Simulation summary

## triclinic TaTlH2Cl8 in P-1
HSE06 hybrid DFT results
theoretical band gap: 3.55 eV

## orthorhombic Zn6Au2Cu in Immm
r2SCAN meta-GGA results
absorption of a small sphere in water (400 to 700 nm): 18 μm²/μm³
absorption of a small sphere in water (700 to 1350 nm): 1.9 μm²/μm³